Calculated properties

We ran r2SCAN on FeNiAs [P4/nmm, tetragonal] and found that its magnetic moment is 0.00 μB/formula unit.
When VB2O4 [C2/c, monoclinic] is calculated with HSE06, the net moment per formula unit is 0.00 μB.
We ran PBE on Li2Mn3V2Cl12 [C2/m] and found that its magnetic moment per formula unit is 9.00 μB.
When SnVS2Se2 [P-3m1, trigonal] is calculated with LDA (remark: another spin order may be lower), the net magnetic moment per f.u. is 0.77 μB.
When Rh2B [Pnma] is calculated with r2SCAN, the total magnetic moment is 0.00 μB per formula unit.
We ran r2SCAN on Fe5AlSi4 [C2/m] and found that its total spin moment is 0.00 μB per formula unit.
We ran r2SCAN on CaScO2Cl [C2/m, monoclinic] and found that its total magnetic moment per formula unit is 0.00 μB.
When KUCuTe3 [Cmcm] is calculated with HSE06 (remark: other calculations of this phase find no net moment), the magnetic moment is 2.00 μB/formula unit.